{"formula": "Zr2Ti3Ge4", "sg": "Pnma", "xc": "r2SCAN", "unit cell volume [Å³]": 614.2, "number of atoms in the cell": 36}
{"formula": "LaEu2Be2Si4", "sg": "Amm2", "xc": "r2SCAN", "unit cell volume (18 atoms) [Å³]": 364.1, "volume per atom [Å³]": 20.23}
{"formula": "iridarsenite (IrAs₂)", "xc": "SCAN", "unit cell volume (Z = 4) [Å³]": 208.1}
{"formula": "hexagonal BaO", "sg": "P6₃/mmc", "xc": "r2SCAN", "unit cell volume [Å³]": 673.3, "number of atoms in the cell": 32, "volume per atom [Å³]": 21.04}
{"formula": "MnCoP", "sg": "Pnma", "xc": "CHGNet 0.3.0 (machine-learned potential)", "unit cell volume [Å³]": 134.6, "number of atoms in the cell": 12}
{"formula": "trigonal Ti₄SSe₆Te", "sg": "P3m1", "xc": "PBE+D3(BJ)", "unit cell volume [Å³]": 249.7, "number of formula units Z": 1, "volume per atom [Å³]": 20.81}
{"formula": "Ta2Se5", "sg": "Cmmm", "xc": "PBEsol", "unit cell volume (Z = 2) [Å³]": 386.2}
{"formula": "tetragonal MgYNO", "sg": "P4/mmm", "xc": "PBEsol", "unit cell volume [Å³]": 50.12, "number of formula units Z": 1}
{"formula": "cubic CsPbBr₃", "sg": "Pm3̄m", "xc": "PET-OMat-S (machine-learned potential)", "unit cell volume (5 atoms) [Å³]": 216.7}
{"formula": "orthorhombic KTl₃I₄", "sg": "Cmmm", "xc": "SevenNet-0 (machine-learned potential)", "unit cell volume [Å³]": 731.8, "number of atoms in the cell": 16}
{"formula": "triclinic Cs₆PdGe₂S₈", "sg": "P1̄", "xc": "rev-vdW-DF2", "unit cell volume (17 atoms) [Å³]": 556.4}
{"formula": "BeBrCl", "sg": "Pbam", "xc": "LDA", "unit cell volume [Å³]": 269.2, "number of atoms in the cell": 12, "volume per atom [Å³]": 22.43}